Simulation summary

the Mo$_2$GaC(0001)/Pm(0001) interface was studied in r²SCAN+rVV10, where its work of separation equals 3.59 J/m², its shortest distance across equals 2.93 Å and its contact potential equals 1.29 eV.

an In(101)/WC-terminated W$_2$C(110) stack was studied in r²SCAN+rVV10, where its work of separation equals 2.46 J/m², its work of adhesion (at most twice the metal's surface energy) equals 1.03 J/m², its contact angle equals 0 degrees and its spacing equals 1.90 Å.

Within r²SCAN+rVV10, the ZrRh$_3$(110)/CuAlS$_2$(101) interface (remark: this method failed a lab check: work of separation) is found to have a work of separation of 2.20 J/m².

Within r²SCAN+rVV10, the Pt(100)/Sb$_2$S$_3$(101) interface, coincidence cell 3 (remark: this method failed a lab check: work of separation) is found to have a work of separation of 2.44 J/m².

Within r²SCAN+rVV10, the Ta$_2$Si(112)/PtSe$_2$(0001) interface is found to have a work of separation of 2.03 J/m², a shortest distance across of 2.55 Å and a contact potential of -1.21 eV.

the In$_6$S$_7$(101)/InSe(0001) [P6$_3$/mmc] interface was studied in r²SCAN+rVV10, where its work of separation equals 0.218 J/m², its shortest distance across equals 3.17 Å and its interface dipole equals 0.318 eV.

the CaP(10-10)/Ho$_2$O$_2$Se(01-11) interface was studied in r²SCAN+rVV10, where its work of separation equals 1.20 J/m², its shortest distance across equals 2.31 Å and its interface dipole equals -0.55 eV.

Within r²SCAN+rVV10, the Al(111)/PrMg$_2$(111) interface is found to have a work of separation of 2.02 J/m², a shortest distance across of 2.81 Å and a contact potential of 0.88 eV.

Within r²SCAN+rVV10, the ZnCr$_2$O$_4$(100)/GaAs(100) interface is found to have a work of separation of 1.72 J/m², a shortest distance across of 1.92 Å and an interface dipole of 0.516 eV.

Within r²SCAN+rVV10, the SrS$_2$(112)/BaSnO$_3$(110) interface is found to have a work of separation of 1.68 J/m², a shortest distance across of 2.57 Å and an interface dipole of -0.478 eV.

the IrO$_2$(110)/Sb$_2$Te$_3$(0001) interface was studied in r²SCAN+rVV10 (remark: this method failed a lab check: work of separation), where its work of separation equals 0.89 J/m².

the Pb(110)/InGaAs$_2$(100) [zincblende (110)] interface was studied in r²SCAN+rVV10 (remark: this method failed a lab check: work of separation), where its work of separation equals 0.70 J/m².

the Zr$_3$Si(100)/Cu(100) interface was studied in r²SCAN+rVV10, where its work of separation equals 3.28 J/m², its shortest distance across equals 2.45 Å and its contact potential equals -1.12 eV.

Within r²SCAN+rVV10, the MgCl$_2$(0001)/BaTiF$_6$(11-20) interface is found to have a work of separation of 0.16 J/m², a shortest distance across of 2.93 Å and an interface dipole of -0.05 eV.

bilayer NbOsS4 was studied in r²SCAN+rVV10 (remark: this method failed a lab check: work of separation), where its work of separation equals 0.369 J/m².

the NaCl(100)/Sr$_3$SiO(100) interface was studied in r²SCAN+rVV10, where its work of separation equals 0.35 J/m², its shortest distance across equals 2.89 Å and its interface dipole equals -0.31 eV.

Within r²SCAN+rVV10, the La$_3$TaO$_7$(100)/NdSF(001) interface is found to have a work of separation of 0.82 J/m², a shortest distance across of 2.12 Å and an interface dipole of -3.45 eV.

Within r²SCAN+rVV10, Fm-3m Na2Te(110) on Cmc21 Zn2PN3(100) is found to have a work of separation of 0.52 J/m², a shortest distance across of 2.50 Å and an interface dipole of -0.46 eV.

the BaMoO$_4$(112)/TlBiS$_2$(0001) interface was studied in r²SCAN+rVV10, where its work of separation equals 0.30 J/m², its shortest distance across equals 2.74 Å and its interface dipole equals -0.13 eV.

the IrO$_2$(100)/V$_3$B$_4$(001) interface was studied in r²SCAN+rVV10, where its work of separation equals 5.28 J/m², its shortest distance across equals 1.77 Å and its contact potential equals 1.94 eV.

Within r²SCAN+rVV10, the BaZnOS(010)/monoclinic BiVO$_4$(11-1) interface is found to have a work of separation of 0.637 J/m², a shortest distance across of 2.55 Å and an interface dipole of 0.806 eV.

the Ca(100)/Ca$_3$Ti$_2$O$_7$(100) interface was studied in r²SCAN+rVV10 (remark: this method failed a lab check: work of separation), where its work of separation equals 1.53 J/m².

a TiN(001)/Sr-terminated SrHfO$_3$(101) stack was studied in r²SCAN+rVV10 (remark: this method failed a lab check: a work of adhesion's change between two substrates), where its work of separation equals 1.03 J/m², its work of adhesion (at most twice the metal's surface energy) equals 1.03 J/m² and its contact angle equals 115 degrees.

the TaO$_2$(110)/cubic GeTe(111) interface was studied in r²SCAN+rVV10 (remark: this method failed a lab check: work of separation), where its work of separation equals 0.918 J/m².